crystal & space group & method & result \\
\hline
BaGe$_2$Br$_6$ & P4/mmm & r²SCAN+rVV10 & conventional cell volume (9 atoms) 320.2 Å³ \\
Ir4In4AlB & C2/m & PBEsol & conventional cell volume (20 atoms) 331.5 Å³; volume per atom 16.58 Å³ \\
YRh$_2$Ge & P6$_3$/mmc & r²SCAN & conventional cell volume (Z = 6) 411.4 Å³ \\
LiLaO(OH)$_2$ & P2$_1$ & HSE06 & conventional cell volume (14 atoms) 160.7 Å³; volume per atom 11.48 Å³ \\